DFT results

Formula; Symmetry; System; Theory; Remark; VBM depth below vacuum [eV]
rhombohedral CaBiO₃; R3; (11-20) surface, terminated by 2 O over O, from the bulk band edges; r2SCAN meta-GGA; -; 5.60
monoclinic AsP₅; Cm; free-standing 2D crystal, 1-layer; r2SCAN+rVV10; doubtful; 5.24
monoclinic Sn₃WO₆; C2/c; (001) surface; r2SCAN meta-GGA; -; 6.19
Mg2NiO3; C2/m; (111) surface, ending in MgNiO2 over Mg2O2, from the bulk band edges; HSE06 hybrid DFT; -; 6.00
monoclinic In₂GaAl₂As₅; C2; (100) surface, 18.5 Å thin film; r2SCAN+rVV10; -; 4.86
tetragonal SmMg₂H₇; P4₁2₁2; (101) surface, terminated by half a layer of H over MgH₂ (out of Mg₂H₃), Mg₂H₂ (out of Mg₂H₃) and Mg, from the bulk band edges; HSE06 hybrid DFT; 4f levels left out; 5.19
Cs2GeCl4Br2; I4/mmm; (101) surface, 11.9 Å film; DFT (PBEsol); -; 6.20
rhombohedral ZnGa₄As₄S; R3m; (11-20) surface, terminated by ZnGa₄As₄S over ZnGa₄As₄S, from the bulk band edges; r2SCAN meta-GGA; -; 5.08
Al2Se3; Cmc21; (110) surface; r2SCAN meta-GGA; -; 6.62
Rb2CrF5; Pnma; (100) surface, ending in Rb (out of RbCr) over 2 F, F, Cr (out of RbCr), Rb2F4 and RbCr, from the bulk band edges; r2SCAN+U; -; 5.77
As₂O₃; -; free-standing 2D crystal; BLYP; -; 5.85
monoclinic CaTi₂WO₈; C2/m; (100) surface, 10.5 Å thin film; DFT (PBEsol); -; 6.69